First-principles data

We ran PBEsol+DMFT at 600 K with a fixed double counting on CrV5 [No. 164] (double counting: fixed, bands: pbesol, kelvin: 600) and found that its magnetic-ion share of the DMFT DOS at the gap edge where that share is smaller (0 if gapless or if a wide band sets the gap) is 0.00 %.